First-principles data

We ran DFT-r2SCAN on amorphous SiO2/HfO2 with a mixed-oxide dipole layer (75% Mg, 25% U) (remark: a learned potential made the glass) and found that its ΔV_th is -0.294 V, its thickness added by the inserted layer is 2.11 angstrom and its energy per cation with respect to the bulk crystalline oxide is 0.096 eV.
We ran DFT-r2SCAN on amorphous SiO2/HfO2 with an oxide layer of 75% V and 25% Dy (remark: a learned potential made the glass) and found that its ΔV_th is -0.246 V, its thickness added by the inserted layer is 3.38 angstrom and its energy per cation with respect to the bulk crystalline oxide is -0.294 eV.
When amorphous SiO2/HfO2 with a mixed-oxide dipole layer (50% Sr, 50% Th) is calculated with DFT-r2SCAN (remark: a learned potential made the glass), the ΔV_th is -0.810 V, the thickness added by the inserted layer is 2.85 angstrom and the energy per cation with respect to the bulk crystalline oxide is -0.249 eV.
When amorphous SiO2/HfO2 with a mixed-oxide dipole layer (75% Ge, 25% Sr) is calculated with DFT-r2SCAN (remark: a learned potential made the glass), the ΔV_th is -0.500 V, the thickness added by the inserted layer is 2.64 angstrom and the energy per cation with respect to the bulk crystalline oxide is -0.176 eV.